Simulation summary

Within r2SCAN, Li4S4Ti (I-42m, #121) is found to have a cell volume of 371.8 Å³ and a number of atoms in the cell of 18.

Within PBE, InLuO3 (C2/m, #12) is found to have a cell volume of 278.1 Å³ and a number of atoms in the cell of 20.